thallium strontium fluoride TlSrF₅ (C2/c, #15); r2SCAN; vibrational entropy (50 K) 17.5 J/(mol K); vibrational entropy (100 K) 57.4 J/(mol K); vibrational entropy (200 K) 135.1 J/(mol K); vibrational entropy (298 K) 193.9 J/(mol K); vibrational entropy (600 K) 308.7 J/(mol K); vibrational entropy (1000 K) 396.2 J/(mol K)